DFT results

When Cs4BaI6 in R-3c is calculated with SCAN, the conventional cell volume (hexagonal axes) is 3598 Å³ and the number of atoms in the cell is 66.
When MnCo$_{4}$Ni$_{3}$ in P-4m2, #115 is calculated with MEAM (force field), the cell volume V is 89.05 Å³ and the number of atoms in the cell is 8.